## Mn3Fe2RuAs3 (Amm2)
GGA-PBE results
total magnetic moment: 12.71 μB/formula unit

## MnPt4Co5 (P4/m)
PBEsol+SOC results
remark: another spin order may be lower
total magnetic moment: 12.59 μB/formula unit